formula	symmetry	method	remark	result
Ge3Sn6C	R3m	DFT-PBEsol	-	conventional cell volume (hexagonal axes) 815.1 Å³; number of formula units Z 3
Ti4O5	I4/m	DFT-PBEsol	-	conventional cell volume (18 atoms) 176.6 Å³
RbRhSe2	R3m	DFT-r2SCAN	-	conventional cell volume (hexagonal axes) 290.6 Å³; number of atoms in the cell 12; volume per atom 24.21 Å³
Fe9O10	P-1	r2SCAN+U+rVV10	-	conventional cell volume (Z = 1) 196.3 Å³
SrNiP	P-6m2	DFT-r2SCAN	-	conventional cell volume (3 atoms) 59.52 Å³
GaInAs2	Pmc2_1	HSE12s	-	conventional cell volume 203.7 Å³; number of atoms in the cell 8
Fe3Pt2Ni5	P3m1	DFT-PBEsol	-	conventional cell volume 118.9 Å³; number of atoms in the cell 10
MnSnAl	P42/mmc	DFT-HSE06	doubtful	conventional cell volume (Z = 2) 125.7 Å³